NaNbO<sub>3</sub> [Pna2<sub>1</sub>, orthorhombic] / DFT-r2SCAN / vibrational entropy (50 K) 5.5 J/(mol K) / vibrational entropy (100 K) 25.5 J/(mol K) / vibrational entropy (200 K) 69.5 J/(mol K) / vibrational entropy (298 K) 105.5 J/(mol K) / vibrational entropy (600 K) 182.0 J/(mol K) / vibrational entropy (1000 K) 243.0 J/(mol K); vs experimental value: NaNbO3 (rhombic, Pbcm): standard entropy = 117 J/(mol K) (298 K)
La<sub>3</sub>Pt<sub>4</sub>Al<sub>7</sub> [C2/m, monoclinic] / DFT-r2SCAN / energy above hull 50 meV/atom / cohesive energy 5.28 eV/atom / states at Fermi level 0.48 per eV per atom / unenhanced Sommerfeld coefficient 16.0 mJ/(mol K²) / density 8.36 g/cm³ / formation energy with spin-orbit coupling -1.008 eV/atom
TiO [P-62m, hexagonal] / r²SCAN, quasi-harmonic to first order, at constant pressure, with the electrons' part, if any / heat capacity at constant pressure at 300 K by r2SCAN 37.4 J/(mol K); vs experimental value: TiO (α): heat capacity = 9.55 cal/(mol K) (298 K)
non-crystalline B<sub>26</sub>Co<sub>12</sub>Fe<sub>51</sub>P<sub>11</sub> / DFT-r2SCAN (remark: a learned potential made the glass) / vibrational entropy at 300 K 2.75 k_B per atom / zero-point energy 55.2 meV/atom
HfO<sub>2</sub> [P4<sub>2</sub>/nmc, tetragonal], at 5 GPa / DFT-r2SCAN / entropy at 298.15 K 57.96 J/(mol K); vs experimental value: HfO2 (phase not stated) at ambient pressure: standard entropy = 59.3 J/(mol K) (298 K)
Ni<sub>12</sub>GeB<sub>5</sub> [Immm, orthorhombic] / DFT-r2SCAN / energy above hull 35 meV/atom / cohesive energy 5.29 eV/atom / states at Fermi level 0.51 per eV per atom / unenhanced Sommerfeld coefficient 21.8 mJ/(mol K²) / density 8.35 g/cm³
CdAs<sub>2</sub> [I4<sub>1</sub>22, tetragonal] / PET-OMAD-S (machine-learned potential) / lowest optical phonon at the zone centre (negative if imaginary) 45.82 cm⁻¹ / mean linear thermal expansion coefficient at 300 K 6.832 10⁻⁶/K / mean Grüneisen parameter at 300 K 0.512 / heat capacity at constant pressure at 300 K 71.76 J/(mol K) / entropy at 298.15 K 122.43 J/(mol K)
Y<sub>2</sub>ZnTiO<sub>6</sub> [R3, rhombohedral] / DFT-r2SCAN / isochoric heat capacity (50 K) 28 J/(mol K) / isochoric heat capacity (100 K) 79 J/(mol K) / isochoric heat capacity (200 K) 157 J/(mol K) / isochoric heat capacity (298 K) 196 J/(mol K) / isochoric heat capacity (600 K) 234 J/(mol K) / isochoric heat capacity (1000 K) 243 J/(mol K)
TaNiCo<sub>4</sub> [F-43m, cubic], using the TaIrCo<sub>4</sub> cell parameters / PBEsol+DMFT / electronic heat capacity coefficient γ 70.92 mJ/(mol K²)
Bi<sub>3</sub>As [R3m, rhombohedral] / r²SCAN+rVV10 / energy above hull 38 meV/atom / cohesive energy 2.66 eV/atom / states at Fermi level 0.09 per eV per atom / unenhanced Sommerfeld coefficient 0.88 mJ/(mol K²) / density 9.21 g/cm³ / formation energy with spin-orbit coupling 0.038 eV/atom
rhombohedral Ni<sub>3</sub>C, +1% strain applied along the [11-20] axis / PBEsol+DMFT / electronic heat capacity coefficient γ 8.724 mJ/(mol K²)
Mn<sub>2</sub>TiTe<sub>4</sub> [C2/m, monoclinic] / DFT-r2SCAN / energy above hull 68 meV/atom / cohesive energy 3.52 eV/atom / states at Fermi level 0.35 per eV per atom / unenhanced Sommerfeld coefficient 5.74 mJ/(mol K²) / density 6.08 g/cm³ / formation energy with spin-orbit coupling -0.626 eV/atom
Cr<sub>2</sub>Rh<sub>2</sub>C(10-11) surface [R-3m, rhombohedral], 7.0 Å slab / PBEsol+DMFT / electronic heat capacity coefficient γ 18.390 mJ/(mol K²)
Ba<sub>3</sub>Sr<sub>7</sub>Ca<sub>2</sub> [Cmmm, orthorhombic] / DFT-r2SCAN / energy above hull 60 meV/atom / cohesive energy 1.86 eV/atom / states at Fermi level 0.83 per eV per atom / unenhanced Sommerfeld coefficient 23.5 mJ/(mol K²) / density 2.65 g/cm³
BaAg6In4 [P-6] / DFT-r2SCAN / energy above hull 45 meV/atom / cohesive energy 2.81 eV/atom / states at Fermi level 0.46 per eV per atom / unenhanced Sommerfeld coefficient 11.9 mJ/(mol K²) / density 8.27 g/cm³
Zr<sub>4</sub>NbAu<sub>3</sub> [P4/mmm, tetragonal] / DFT-r2SCAN / energy above hull 77 meV/atom / cohesive energy 5.33 eV/atom / states at Fermi level 0.95 per eV per atom / unenhanced Sommerfeld coefficient 17.92 mJ/(mol K²) / density 10.87 g/cm³ / formation energy with spin-orbit coupling -0.418 eV/atom
CaInBr<sub>3</sub> [Cmcm, orthorhombic] / r²SCAN+rVV10 / vibrational entropy (50 K) 59.0 J/(mol K) / vibrational entropy (100 K) 121.0 J/(mol K) / vibrational entropy (200 K) 199.0 J/(mol K) / vibrational entropy (298 K) 247.0 J/(mol K) / vibrational entropy (600 K) 333.0 J/(mol K) / vibrational entropy (1000 K) 396.5 J/(mol K)
BaTm2O4 [Pnma] / DFT-r2SCAN / vibrational entropy (50 K) 14.7 J/(mol K) / vibrational entropy (100 K) 50.4 J/(mol K) / vibrational entropy (200 K) 119.7 J/(mol K) / vibrational entropy (298 K) 174.3 J/(mol K) / vibrational entropy (600 K) 285.6 J/(mol K) / vibrational entropy (1000 K) 372.4 J/(mol K)
Ca4MgAg3 [P4/mmm] / DFT-r2SCAN / energy above hull 68 meV/atom / cohesive energy 2.53 eV/atom / states at Fermi level 0.86 per eV per atom / unenhanced Sommerfeld coefficient 16.32 mJ/(mol K²) / density 4.00 g/cm³
NbCoIrAl [F-43m] / DFT-r2SCAN / energy above hull 0.0 meV/atom / cohesive energy 6.14 eV/atom / states at Fermi level 0.05 per eV per atom / unenhanced Sommerfeld coefficient 0.48 mJ/(mol K²) / density 10.71 g/cm³ / formation energy with spin-orbit coupling -0.672 eV/atom
Mg<sub>4</sub>RhAu [Cmmm, orthorhombic] / PBEsol+DMFT / electronic heat capacity coefficient γ 5.412 mJ/(mol K²)
Sr<sub>3</sub>Zn<sub>2</sub>P<sub>4</sub> [C2/m, monoclinic] / DFT-r2SCAN / vibrational entropy (50 K) 28.8 J/(mol K) / vibrational entropy (100 K) 99.9 J/(mol K) / vibrational entropy (200 K) 217.8 J/(mol K) / vibrational entropy (298 K) 298.8 J/(mol K) / vibrational entropy (600 K) 450.9 J/(mol K) / vibrational entropy (1000 K) 564.3 J/(mol K)
CuZn<sub>11</sub>Ga<sub>17</sub> [Cm, monoclinic] / DFT-r2SCAN / energy above hull 99 meV/atom / cohesive energy 2.27 eV/atom / states at Fermi level 0.27 per eV per atom / unenhanced Sommerfeld coefficient 18.3 mJ/(mol K²) / density 6.75 g/cm³
scheelite-type CaSeO<sub>4</sub> / r²SCAN, quasi-harmonic to first order, at constant pressure, with the electrons' part, if any / heat capacity at constant pressure at 300 K by r2SCAN 111.6 J/(mol K)
BaSr<sub>4</sub>S<sub>5</sub> [Immm, orthorhombic] / r²SCAN+rVV10 / vibrational entropy (50 K) 34 J/(mol K) / vibrational entropy (100 K) 118 J/(mol K) / vibrational entropy (200 K) 256 J/(mol K) / vibrational entropy (298 K) 348 J/(mol K) / vibrational entropy (600 K) 517 J/(mol K) / vibrational entropy (1000 K) 644 J/(mol K)
Cs<sub>3</sub>SrPu<sub>2</sub>Cl<sub>9</sub> [P-3m1, trigonal] / r²SCAN+rVV10 / energy above hull 50 meV/atom / cohesive energy 3.98 eV/atom / states at Fermi level 0.04 per eV per atom / unenhanced Sommerfeld coefficient 1.3 mJ/(mol K²) / density 4.08 g/cm³ / formation energy with spin-orbit coupling -2.370 eV/atom
Ba<sub>2</sub>TaNbO<sub>6</sub> [Fm-3m, cubic] / DFT-PBEsol / mean linear thermal expansion coefficient at 300 K 6.468 10⁻⁶/K / mean Grüneisen parameter at 300 K 1.474 / heat capacity at constant pressure at 300 K 206.1 J/(mol K) / entropy at 298.15 K 226.2 J/(mol K)
Hf6O [R-3] / DFT-r2SCAN / energy above hull 0.0 meV/atom / cohesive energy 6.73 eV/atom / states at Fermi level 0.26 per eV per atom / unenhanced Sommerfeld coefficient 4.27 mJ/(mol K²) / density 13.28 g/cm³ / formation energy with spin-orbit coupling -0.866 eV/atom
Nb<sub>2</sub>Ge [P4/nmm, tetragonal] / DFT-r2SCAN / energy above hull 83 meV/atom / cohesive energy 6.01 eV/atom / states at Fermi level 0.52 per eV per atom / unenhanced Sommerfeld coefficient 3.69 mJ/(mol K²) / density 8.32 g/cm³
Mn<sub>2</sub>Cm<sub>2</sub>O<sub>7</sub> [Fd-3m, cubic] / r²SCAN+U / energy above hull 19 meV/atom / states at Fermi level 0.02 per eV per atom / unenhanced Sommerfeld coefficient 0.06 ×10⁻⁴ k_B/K per atom / density 9.15 g/cm³ / net moment 20 μB per formula unit / formation energy with spin-orbit coupling -2.699 eV/atom
TiSe [P-6m2, hexagonal] / DFT-r2SCAN / lowest optical phonon at the zone centre (negative if imaginary) 254.3 cm⁻¹ / mean linear thermal expansion coefficient at 300 K 9.668 10⁻⁶/K / thermal expansion coefficient across the c axis at 300 K 10.04 10⁻⁶/K / thermal expansion coefficient along the c axis at 300 K 8.914 10⁻⁶/K / mean Grüneisen parameter at 300 K 1.583 / heat capacity at constant pressure at 300 K 46.46 J/(mol K)
Ba2MgAg3Sb4 [P-4m2] / r²SCAN+rVV10 / energy above hull 7 meV/atom / cohesive energy 3.37 eV/atom / states at Fermi level 0.10 per eV per atom / unenhanced Sommerfeld coefficient 2.4 mJ/(mol K²) / density 6.73 g/cm³ / formation energy with spin-orbit coupling -0.671 eV/atom